DFT results

Sr2HfTiO6 in P4/mmm / SevenNet-l3i5 (machine-learned potential) / unit cell volume: 132.4 Å³ / number of formula units Z: 1
KAuZrTe$_{3}$ in P2$_{1}$/m, #11 / r2SCAN+rVV10 / unit cell volume: 361.3 Å³ / number of atoms in the cell: 12
La$_{3}$ScO$_{6}$ in Ia-3, #206 / DFT (r2SCAN) / volume of the conventional unit cell: 1331 Å³ / number of atoms in the cell: 80 / volume per atom: 16.64 Å³
AgCuIn in I4/mmm, #139 / MS-PBEl / cell volume V (Z = 4): 214.2 Å³
TiTaO$_{4}$ in P2$_{1}$/c, #14 / SevenNet-0 (machine-learned potential) / unit cell volume (12 atoms): 138.5 Å³
Mg$_{4}$SeTe$_{3}$ in I-42m, #121 / DFT-LDA / cell volume V: 485.0 Å³ / number of atoms in the cell: 16 / volume per atom: 30.31 Å³
europium(III) chloride in P6$_{3}$/m, #176 / DFT (PBEsol) / unit cell volume: 193.3 Å³ / number of formula units Z: 2
CaB2S4 in Cccm / LAK / unit cell volume (Z = 4): 512.7 Å³ / volume per atom: 18.31 Å³
PbCd$_{2}$Se$_{3}$ in P2$_{1}$/m, #11 / DFT (PBEsol) / unit cell volume: 296.6 Å³ / number of formula units Z: 2 / volume per atom: 24.72 Å³
In$_{5}$NP$_{2}$Sb$_{2}$ in Cm, #8 / DFT (PBEsol) / cell volume: 532.6 Å³ / number of atoms in the cell: 20
zinc-blende GeC in F-43m / DFT-LDA / cell volume V (Z = 4): 91.48 Å³
BAsO3 in Cc / DFT (r2SCAN) / conventional cell volume (20 atoms): 284.8 Å³
magnesium hydroxychloride in P6$_{3}$mc, #186 / r2SCAN+rVV10 / unit cell volume: 100.4 Å³ / number of formula units Z: 2 / volume per atom: 12.55 Å³
AuGaSSe in I2$_{1}$2$_{1}$2$_{1}$, #24 / DFT (PBE) / cell volume V: 381.0 Å³ / number of atoms in the cell: 16
Y$_{15}$Fe$_{4}$ScTa$_{4}$O$_{40}$ in Pm, #6 / r2SCAN+U / volume of the unit cell (Z = 1): 831.4 Å³
InGaS$_{2}$ in P4/mmm, #123 / PET-OMAD-S (machine-learned potential) / unit-cell volume: 79.74 Å³ / number of formula units Z: 1